First-principles data

1. rhombohedral Rb$_{4}$Sn$_{3}$I$_{12}$ in No. 148: r2SCAN+rVV10 unit-cell volume (hexagonal axes, 57 atoms) 2481 Å³
2. trigonal Al$_{4}$Te$_{2}$SeS in No. 156: PBE+D3(BJ) unit-cell volume (8 atoms) 212.4 Å³
3. InAl3SbAs3 in Pmm2: mBEEF cell volume 205.9 Å³, number of formula units Z 1
4. orthorhombic Cr$_{2}$Te$_{2}$O$_{9}$ in No. 43: PBE+U cell volume V 1421 Å³, number of formula units Z 8
5. tetragonal CsSc$_{6}$Ir$_{6}$Al$_{2}$Te$_{2}$ in No. 115: r²SCAN unit-cell volume (Z = 1) 359.5 Å³
6. trigonal TlSn$_{2}$F$_{5}$ in No. 143: r²SCAN cell volume (Z = 3) 473.3 Å³
7. hexagonal Ta$_{2}$NbN$_{3}$ in No. 190: LAK unit-cell volume 140.7 Å³, number of atoms in the cell 12
8. hexagonal Sr$_{5}$V$_{2}$P$_{2}$O$_{6}$ in No. 194: r2SCAN+U cell volume (30 atoms) 633.3 Å³
9. SrLuMgGa2S6F in P312: r2SCAN+rVV10 volume of the unit cell (Z = 1) 271.0 Å³, volume per atom 22.58 Å³
10. C15 LaRh$_{2}$ in No. 227: GGA-PBEsol unit cell volume 435.1 Å³, number of atoms in the cell 24
11. ScHf3AuZn in P4mm: r²SCAN conventional cell volume (Z = 1) 119.9 Å³, volume per atom 19.99 Å³
12. K2FeF5 in P4/mmm: r2SCAN+U unit cell volume 138.6 Å³, number of atoms in the cell 8, volume per atom 17.32 Å³
13. tetragonal ordered Mg$_{0.5}$Zn$_{0.5}$Se in No. 123: r²SCAN cell volume 78.62 Å³, number of atoms in the cell 4
14. MgZn3 in Pmmn: r²SCAN unit cell volume (8 atoms) 128.9 Å³
15. rhombohedral Pt$_{3}$S$_{2}$ in No. 155: r²SCAN cell volume (hexagonal axes) 256.3 Å³, number of formula units Z 3
16. hexagonal YGa$_{2}$ in No. 191: r²SCAN volume of the conventional unit cell (Z = 1) 62.49 Å³
17. hexagonal V$_{4}$HfSiN$_{2}$ in No. 187: r²SCAN conventional cell volume 96.81 Å³, number of formula units Z 1
18. orthorhombic ScTaGa$_{2}$ in No. 25: PET-OMAD-S (machine-learned potential) unit-cell volume 70.78 Å³, number of atoms in the cell 4
19. trigonal ordered Sc$_{0.5}$Ga$_{0.5}$N in No. 156: GGA-PBEsol volume of the conventional unit cell 51.01 Å³, number of atoms in the cell 4, volume per atom 12.75 Å³
20. tetragonal LaMn$_{2}$Si$_{2}$ in No. 139: CHGNet 0.3.0 (machine-learned potential) unit cell volume (10 atoms) 170.1 Å³
21. B2 PtAl in Pm-3m: vdW-DF3-opt2 cell volume V (2 atoms) 29.07 Å³
22. tetragonal CaMgF$_{4}$ in No. 123: PET-OMat-S (machine-learned potential) cell volume 73.09 Å³, number of atoms in the cell 6
23. Ti2TcFe in P4/mmm: r²SCAN unit cell volume (4 atoms) 56.48 Å³
24. rhombohedral NiCoO$_{2}$ in No. 166: HSE unit-cell volume (hexagonal axes) 112.1 Å³, number of formula units Z 3, volume per atom 9.340 Å³